DFT results

According to MACE-MPA-0 (machine-learned potential), Ba$_{3}$O$_{9}$Sc$_{2}$Zr (space group P$\bar{3}$m1, #164) has an elastic constant C44 of 64.20 GPa, a Poisson's ratio (Hill average) of 0.306, a longitudinal speed of sound in a polycrystal of 5.991 km/s, a transverse speed of sound in a polycrystal of 3.165 km/s and an elastic Debye temperature of 426.5 K.
According to MACE-MPA-0 (machine-learned potential), Al$_{3}$Hf$_{2}$Os (space group P6$_{3}$/mmc, #194) has an elastic constant C44 of 97.44 GPa, a Poisson's ratio (Hill average) of 0.312, a longitudinal speed of sound in a polycrystal of 5.067 km/s, a transverse speed of sound in a polycrystal of 2.649 km/s and an elastic Debye temperature of 344.3 K.